Simulation summary

With BEEF-vdW, we obtain for TiPdZnIn (space group F-43m) a theoretical electronic band gap of 0.0 eV.

With DFT (r2SCAN), we obtain for ordered In0.75Ga0.25 (space group Pm-3m) a theoretical electronic band gap of 0.0 eV.

Calculations on AgZnSbO4 (space group I-4) (on the lattice of AgZnPO4) with PBEsol+U yield a theoretical electronic band gap of 0.0 eV.

Calculations on Sb6S4Se2Te3 (space group Cm) with HSE06+D3(BJ) yield a theoretical electronic band gap of 0.6 eV.

With hybrid DFT (HSE06), we obtain for Pu2H2IBr3 (space group P3m1) a theoretical electronic band gap of 2.7 eV.

Calculations on Pt3Zn7 (space group C2/m) with DFT (r2SCAN) yield a theoretical electronic band gap of 0.0 eV.

With DFT (r2SCAN), we obtain for In2TeO6 (indium tellurate) (space group P42/mnm) a theoretical electronic band gap of 1.4 eV.

With TPSS, we obtain for Pb3HgSTe3 (space group R3m) a theoretical electronic band gap of 0.2 eV.

With DFT (r2SCAN), we obtain for ThGeS (space group I4/mmm) a theoretical electronic band gap of 0.0 eV.

Calculations on Sc3RhPtGa3Ge (space group P-6) with DFT (r2SCAN) yield a theoretical electronic band gap of 0.0 eV.

With HSE06+D3(BJ), we obtain for SiS2 (silicon disulfide) (space group P42/nmc) (in the GeS2 lattice) a theoretical electronic band gap of 2.6 eV.

With hybrid DFT (HSE06), we obtain for C21H18Si (space group P-1) a theoretical electronic band gap of 5.0 eV.

Calculations on Na4WO2N2 (space group P-1) with hybrid DFT (HSE06) yield a theoretical electronic band gap of 3.3 eV.

Calculations on PbCo2(HPO4)(PO4)(OH)·H2O (space group P21/m) with hybrid DFT (HSE06) yield a theoretical electronic band gap of 4.8 eV.

Calculations on RbZnFe2Br8 (space group C2/m) with hybrid DFT (HSE06) yield a theoretical electronic band gap of 0.7 eV.

Calculations on CsAgFe2Br8 (space group P-3) with hybrid DFT (HSE06) yield a theoretical electronic band gap of 2.5 eV.